Within MACE-MPA-0 (machine-learned potential), ZrCo2P2 (P-3m1) is found to have a unit cell volume of 70.51 Å³ and a number of formula units Z of 1. Within HSE06, ZrTiRu2Rh2Al2 (P4mm) is found to have a unit cell volume of 115.8 Å³ and a number of atoms in the cell of 8. Within r2SCAN, CdCuZn2O4 (P2/m) is found to have a unit-cell volume (Z = 1) of 85.64 Å³ and a volume per atom of 10.70 Å³. CuAl2-type Ta2Ni was studied in r2SCAN, where its volume of the conventional unit cell (Z = 4) equals 185.8 Å³ and its volume per atom equals 15.48 Å³. Within AM05, LiCu3 (R-3m) is found to have a cell volume V (hexagonal axes) of 137.9 Å³, a number of atoms in the cell of 12 and a volume per atom of 11.49 Å³. KBaBO3 (C2/m) was studied in SevenNet-0 (machine-learned potential), where its unit cell volume (Z = 4) equals 385.6 Å³ and its volume per atom equals 16.07 Å³. Within r2SCANh, Rh2WO6 (P321) is found to have a unit-cell volume (Z = 3) of 284.9 Å³. AgCrO4 (C2/c) was studied in r2SCAN+U, where its unit cell volume equals 389.8 Å³ and its number of formula units Z equals 4. antiperovskite Ca3NBi (Pm-3m) was studied in WC, where its volume of the conventional unit cell equals 113.8 Å³ and its number of formula units Z equals 1. Within PET-MAD-S 1.6 (machine-learned potential), MgCd2Zn3Se6 (P3m1) is found to have a unit cell volume (12 atoms) of 303.8 Å³ and a volume per atom of 25.32 Å³. manganese fluosilicate (R-3) was studied in r2SCAN+U, where its volume of the conventional unit cell (hexagonal axes) equals 286.6 Å³, its number of atoms in the cell equals 24 and its volume per atom equals 11.94 Å³. ordered Cd0.2Zn0.8O (Cmc2_1) was studied in r2SCAN, where its unit-cell volume equals 1957 Å³ and its number of atoms in the cell equals 160. NbVO5 (Cm) was studied in PET-MAD-S 1.6 (machine-learned potential), where its unit cell volume equals 183.9 Å³ and its number of atoms in the cell equals 14. Within HSE06, Y3Co7Pt2 (R-3m) is found to have a volume of the unit cell (hexagonal axes, 36 atoms) of 596.1 Å³ and a volume per atom of 16.56 Å³. Within r2SCAN, Sr2HfRuO6 (C2/m) is found to have a volume of the unit cell (Z = 2) of 258.1 Å³. Na2UF8 (I4/mmm) was studied in r2SCAN+D3(BJ)+SOC, where its unit cell volume (Z = 2) equals 308.5 Å³. Pb2CdO2Br2 (C2/m) was studied in rVV10, where its cell volume (Z = 2) equals 332.3 Å³. Mg4AuIn (Pmmm) was studied in r2SCAN, where its unit cell volume (Z = 1) equals 133.2 Å³. Within r2SCAN, LaIrSn (P-62m) is found to have a unit cell volume of 207.5 Å³, a number of formula units Z of 3 and a volume per atom of 23.06 Å³. Within r2SCAN+rVV10, CsBi2S4 (P-1) is found to have a unit cell volume of 407.1 Å³ and a number of formula units Z of 2. Ta2NbCl7 (I4/m) was studied in r2SCAN+rVV10, where its unit cell volume (Z = 4) equals 887.2 Å³. BaGe2P2 (P4_2mc) was studied in r2SCAN, where its unit cell volume (Z = 4) equals 501.4 Å³. Within PET-OMat-S (machine-learned potential), ordered Ge0.875Si0.125 (Cm) is found to have a unit cell volume (16 atoms) of 374.7 Å³. Within r2SCAN+rVV10, KCoBr3 (R-3c) is found to have a unit cell volume (hexagonal axes, Z = 6) of 794.4 Å³.